Computed values

Crystal, Symmetry, Functional, Result
HfPtBe, Pnma, r²SCAN, density 14.36 g/cm^3; energy relative to competing phases -17 meV per atom; cohesive energy of the solid 6.20 eV per atom; DOS at EF 0.43 per eV per atom
SrLaRu4As4, P4/mmm, r²SCAN, density 7.92 g/cm^3; energy relative to competing phases 12 meV per atom; cohesive energy of the solid 5.05 eV per atom; DOS at EF 0.56 per eV per atom
NdSbTe, I4/mmm, GGA-PBE, density 7.18 g/cm^3; energy relative to competing phases 16 meV per atom; DOS at EF 0.22 per eV per atom
Cu3La3Sb4, "I-43d, cubic", GGA-PBE, density 7.47 g/cm^3; energy relative to competing phases -37 meV per atom; cohesive energy of the solid 4.24 eV per atom
Ti2CN, "I41/amd, tetragonal", r²SCAN, density 5.16 g/cm^3; energy relative to competing phases -7 meV per atom; cohesive energy of the solid 6.95 eV per atom; DOS at EF 0.31 per eV per atom
Re3N3F14, P1, r²SCAN, density 4.98 g/cm^3; cohesive energy of the solid 4.38 eV per atom
CrMn4S5, "Cmc21, orthorhombic", r2SCAN+rVV10, density 3.45 g/cm^3; energy relative to competing phases 79 meV per atom; cohesive energy of the solid 4.29 eV per atom
PbPt2Lu2Gd3, "I-42m, tetragonal", r²SCAN, density 11.39 g/cm^3; energy relative to competing phases 59 meV per atom; cohesive energy of the solid 5.27 eV per atom; DOS at EF 0.87 per eV per atom
AlSbO4, I41md, r²SCAN, density 5.76 g/cm^3; energy relative to competing phases -110 meV per atom; cohesive energy of the solid 5.23 eV per atom
K3FeO4, Fmm2, r2SCAN+U, density 2.87 g/cm^3
NbCsB2O6, "Pmn21, orthorhombic", r2SCAN+rVV10, density 3.94 g/cm^3; energy relative to competing phases -14 meV per atom; cohesive energy of the solid 6.44 eV per atom
In2MgLiP3, "I-4m2, tetragonal", r²SCAN, density 3.74 g/cm^3; energy relative to competing phases 60 meV per atom; cohesive energy of the solid 3.15 eV per atom